Computed values

Q: What does r²SCAN with spin–orbit coupling give for Ni4PdPt4 [I4/mmm]?
A: The anisotropy constant K is -3.98 MJ/m³, the MCA energy is -0.75 meV per magnetic atom and the spin magnetisation is 0.53 T.

Task: estimate the r²SCAN with spin–orbit coupling result for tetragonal FePt2 [I4/mmm].
Answer: anisotropy constant K 2.72 MJ/m³, MCA energy 0.73 meV per magnetic atom, anisotropy field 6.4 T, magnetic hardness parameter κ 1.74, theoretical maximum energy product 225 kJ/m³ and spin magnetisation 1.06 T

Q: What does r²SCAN with spin–orbit coupling give for rhombohedral FePt2Al4 [R-3m]?
A: The anisotropy constant K is 3.35 MJ/m³ and the MCA energy is 2.2 meV per magnetic atom.

Task: estimate the r²SCAN with spin–orbit coupling result for tetragonal CrRh4Zn3 [P4/mmm].
Answer: anisotropy constant K -0.14 MJ/m³ and MCA energy -0.090 meV per magnetic atom

Task: estimate the r²SCAN with spin–orbit coupling result for orthorhombic MgMn2Se3 [Immm].
Answer: anisotropy constant K 0.13 MJ/m³ and MCA energy 0.049 meV per magnetic atom

Task: estimate the r²SCAN with spin–orbit coupling result for monoclinic MnH2CPO6 [C2/m].
Answer: anisotropy constant K 0.12 MJ/m³ and MCA energy 0.087 meV per magnetic atom

Task: estimate the r²SCAN with spin–orbit coupling result for KVAsI6 [P312].
Answer: anisotropy constant K 0.067 MJ/m³ and MCA energy 0.15 meV per magnetic atom

Task: estimate the r²SCAN with spin–orbit coupling result for cubic Tl2ZnMnF6 [Fm-3m].
Answer: anisotropy constant K -0.036 MJ/m³ and MCA energy -0.033 meV per magnetic atom

Task: estimate the r²SCAN with spin–orbit coupling result for Co13Ga3 [Amm2].
Answer: anisotropy constant K 0.13 MJ/m³, MCA energy 0.011 meV per magnetic atom, magnetic hardness parameter κ 0.29 and spin magnetisation 1.38 T

Q: What does r²SCAN with spin–orbit coupling give for tetragonal Rb3Mn2F7 [I4/mmm]?
A: The anisotropy constant K is 0.033 MJ/m³.

Task: estimate the r²SCAN with spin–orbit coupling result for monoclinic FeRh2Pt8 [C2/m].
Answer: anisotropy constant K 1.56 MJ/m³, MCA energy 1.6 meV per magnetic atom, anisotropy field 7.4 T, magnetic hardness parameter κ 2.65, theoretical maximum energy product 56 kJ/m³ and spin magnetisation 0.53 T

Task: estimate the r²SCAN with spin–orbit coupling result for triclinic MnSb2F12 [P-1].
Answer: anisotropy constant K 0.013 MJ/m³ and MCA energy 0.017 meV per magnetic atom